Zr2AgZn2 (P4/mbm, No. 127); r²SCAN; unscreened Drude plasma frequency ħω_p 2.85 eV; unscreened plasma energy (minimum over polarisation directions) 2.36 eV; lowest-energy plasmon 14.68 eV; quasi-static Q_LSPR (−ε1/ε2) at 633 nm 0.19; solar absorptance at zero transmittance 43 %; visible transmittance T_vis at a film thickness of 10 nm 26 %